First-principles data

HSE06 hybrid DFT run on Ga7AlSb8 in F-43m, (110) surface, ending in Ga3AlSb4 over Ga4Sb4, from the bulk band edges finished: valence band maximum below the vacuum level = 4.8 eV
r2SCAN+rVV10 run on lithium oxide (Li2O) in Fm-3m, (111) surface finished: valence band maximum below the vacuum level = 4.1 eV
r2SCAN+rVV10 run on FeCrO2(OH)2 (11-20) surface in R3m finished: valence band maximum below the vacuum level = 5.3 eV
HSE06 hybrid DFT run on luzonite Ga0.75Al0.25As (100) surface, terminated by half a plane of Ga, with 2 As beneath, from the bulk band edges finished: valence band maximum below the vacuum level = 5.1 eV
r2SCAN meta-GGA run on protactinium chloride (PaCl4), (001) slab, ~8 Å thick, outermost Cl replaced by I (remark: doubtful: the cells may be in different spin or electronic states, so their differences needn't come from the stated change) finished: valence band maximum below the vacuum level = 4.8 eV
HSE06 hybrid DFT run on RhSbO4 (101) surface in I41md, O-terminated, with RhO2 beneath, from the bulk band edges finished: valence band maximum below the vacuum level = 7.6 eV
HSE06 hybrid DFT run on half-Heusler TiRhSb (100) surface in F-43m, Rh-terminated, with TiSb beneath, from the bulk band edges finished: valence band maximum below the vacuum level = 4.6 eV
TASK run on lanthanum indium oxide (LaInO3) in P21/m, (010) surface, t_film = 8.2 Å finished: valence band maximum below the vacuum level = 5.2 eV